{"formula": "Ga2AuCu5", "sg": "I4/mmm", "xc": "DFT-PBEsol", "cell volume V (16 atoms) [Å³]": 206.4}
{"formula": "full-Heusler AlCo2Fe", "xc": "DFT-r2SCAN", "cell volume V (16 atoms) [Å³]": 180.9, "volume per atom [Å³]": 11.31}
{"formula": "zinc-blende SiGe", "sg": "F-43m", "xc": "DFT-PBEsol", "cell volume V [Å³]": 169.9, "number of formula units Z": 4}
{"formula": "BaCd2Si3O9", "sg": "P-1", "xc": "DFT-r2SCAN", "cell volume V [Å³]": 391.2, "number of atoms in the cell": 30, "volume per atom [Å³]": 13.04}
{"formula": "Al2BaSi2", "sg": "P-3m1", "xc": "DFT-r2SCAN", "cell volume V [Å³]": 121.3, "number of atoms in the cell": 5, "volume per atom [Å³]": 24.27}
{"formula": "TaNbSi4", "sg": "F222", "xc": "DFT-r2SCAN", "cell volume V (24 atoms) [Å³]": 350.6}
{"formula": "AlInBaTe4", "sg": "P4/nbm", "xc": "DFT-r2SCAN", "cell volume V [Å³]": 535.4, "number of formula units Z": 2}
{"formula": "α-PbO2-type SnO2", "sg": "Pbcn", "xc": "AM05", "cell volume V [Å³]": 147.3, "number of atoms in the cell": 12}